First-principles data

Co2 Ni1 Si6 in I4/mmm, No. 139 / DFT (r2SCAN) / unit-cell volume (18 atoms): 228.7 Å³ / volume per atom: 12.71 Å³
Sc4 Se1 Te1 in Cmcm, No. 63 / hybrid DFT (HSE06) / unit-cell volume: 504.3 Å³ / number of formula units Z: 4
barium cadmium niobate in P-3m1, No. 164 / DFT (r2SCAN) / unit-cell volume: 218.6 Å³ / number of formula units Z: 1
Au1 Bi1 Li2 in P-3m1, No. 164 / DFT (r2SCAN) / unit-cell volume (Z = 2): 166.9 Å³
O6 Sn1 Sr1 Te1 in P312, No. 149 / hybrid DFT (HSE06) / unit-cell volume (Z = 1): 131.3 Å³ / volume per atom: 14.59 Å³
B2 N1 P1 in P-6m2, No. 187 / GFN1-xTB (tight binding) (remark: doubtful: it relaxed to a cell whose proportions differ from the given one's by over 8%) / unit-cell volume (Z = 1): 46.94 Å³
Co2 N1 Pd1 V1 in P4/mmm, No. 123 / PET-OMat-S (machine-learned potential) / unit-cell volume (Z = 1): 56.29 Å³
strontium indate in R-3m, No. 166 / HSE06+D3 / unit-cell volume (hexagonal axes): 330.2 Å³ / number of formula units Z: 3
GeSc2SeTe3 in Imm2 / MACE-MPA-0 (machine-learned potential) / unit-cell volume: 401.1 Å³ / number of formula units Z: 2
K2TiCl2I4 in C2/m / hybrid DFT (HSE06) / unit-cell volume (Z = 2): 668.8 Å³
Cs2GaTiCl6 in Immm / r2SCAN+U+rVV10 / unit-cell volume: 585.8 Å³ / number of atoms in the cell: 20
As1 F1 Sn2 in Pmn21, No. 31 / optB88-vdW / unit-cell volume: 215.0 Å³ / number of atoms in the cell: 8
Br1 H1 Pb3 S3 in Cm, No. 8 / r2SCAN+rVV10 / unit-cell volume: 418.6 Å³ / number of atoms in the cell: 16 / volume per atom: 26.16 Å³
Cu1 Rb1 Se4 Sm2 in Cmcm, No. 63 / DFT-PBE / unit-cell volume (32 atoms): 893.1 Å³
tiemannite (mercury selenide) / DFT (r2SCAN) / unit-cell volume: 237.5 Å³ / number of atoms in the cell: 8 / volume per atom: 29.69 Å³
Ba3 Pt1 in Cmcm, No. 63 / r2SCAN+rVV10 / unit-cell volume (Z = 4): 695.2 Å³ / volume per atom: 43.45 Å³
Rh5 Ti1 in Cmmm, No. 65 / vdW-DF3-opt2 / unit-cell volume: 167.4 Å³ / number of atoms in the cell: 12
Co6 Mn5 Pt1 in Cmmm, No. 65 / MACE-MPA-0 (machine-learned potential) / unit-cell volume (24 atoms): 291.7 Å³
SiGe3S8 in C2 / DFT-PBEsol / unit-cell volume (24 atoms): 542.0 Å³ / volume per atom: 22.58 Å³
delta-tantalum nitride in Fm-3m, No. 225 / DFT-PBE / unit-cell volume (Z = 4): 86.36 Å³
Ga1 Rh1 Ti1 W1 in Imm2, No. 44 / hybrid DFT (HSE06) / unit-cell volume: 117.6 Å³ / number of atoms in the cell: 8 / volume per atom: 14.71 Å³
Al4 La4 O15 Sr1 Ti1 in Pmma, No. 51 / DFT (r2SCAN) / unit-cell volume (50 atoms): 554.0 Å³
Sr2SnO4 in Cmce / MACE-MPA-0 (machine-learned potential) / unit-cell volume (28 atoms): 429.5 Å³ / volume per atom: 15.34 Å³
Au1 Mg1 S4 Sc1 Si1 in P1, No. 1 / r2SCAN+rVV10 / unit-cell volume: 1452 Å³ / number of formula units Z: 9